tetragonal CuInTe₂(001)/hexagonal MoTe₂(0001) stack | r²SCAN+rVV10 | separation work: 0.178 J/m2 | minimum interfacial distance: 3.60 Å | interface dipole potential: 0.108 eV